YHg (Pm-3m, no. 221) / DFT (r2SCAN) / density of states within about 0.2 eV of the Fermi level 0.791 states/eV per atom / mean Fermi velocity 4.654 10⁵ m/s
Ag3Zn, (111) film, about 9 Å thick / WC (remark: doubtful) / density of states within about 0.2 eV of the Fermi level 0.338 states/eV per atom
B1 TiC, 4 GPa / MS2 / density of states within about 0.2 eV of the Fermi level 0.130 states/eV per atom
AlMoC2 (P-6m2, no. 187), cell parameters taken from AlNbC2 / DFT-PBEsol / density of states within about 0.2 eV of the Fermi level 0.261 states/eV per atom / mean Fermi velocity 7.109 10⁵ m/s / Drude plasma energy (mean over directions) 5.469 eV / Drude plasma energy (in the basal plane) 4.873 eV / Drude plasma energy (along c) 6.498 eV / resistivity times mean free path, ρλ (mean over directions) 12.49 10⁻¹⁶ Ω m²
TiTaC (P3m1), (11-20) surface, 6.1 Å film / DFT-PBEsol / density of states within about 0.2 eV of the Fermi level 0.800 states/eV per atom
CsCl-type PdCa (Pm-3m) / DFT-PBE / density of states within about 0.2 eV of the Fermi level 0.407 states/eV per atom / Drude plasma energy (mean over directions) 4.654 eV / resistivity times mean free path, ρλ (mean over directions) 16.97 10⁻¹⁶ Ω m²
ordered Sn0.25Si0.75 (R3m, no. 160), cell parameters taken from GeSi3 / DFT (LDA) / density of states within about 0.2 eV of the Fermi level 0.095 states/eV per atom
B2 CoAl (Pm-3m, no. 221) / optB88-vdW / density of states within about 0.2 eV of the Fermi level 0.446 states/eV per atom / mean Fermi velocity 2.961 10⁵ m/s / Drude plasma energy (mean over directions) 4.022 eV / resistivity times mean free path, ρλ (mean over directions) 16.84 10⁻¹⁶ Ω m²